When Hf2NbC3 in P-3m1 is calculated with the Boltzmann equation for a metal (on r2SCAN's electron-phonon coupling, with PBEsol's spin-orbit correction), the electron λ_mfp (300 K, r2SCAN, any SOC correction applied) is 5.4 nm, the ρph(300 K) is 27.78 μΩ-cm, the ρ(300 K) for 8 nm × 8 nm wire (r2SCAN, SOC-corrected where applicable) is 47.6 μΩ-cm, the Drude relaxation time at 300 K (r2SCAN, with any spin-orbit correction) is 7.7 fs, the resistivity anisotropy ρ_max/ρ_min (r2SCAN, with any spin-orbit correction) is 1.05 and the phonon-limited resistivity at 300 K along the most conductive direction (r2SCAN, with any spin-orbit correction) is 26.93 μΩ-cm.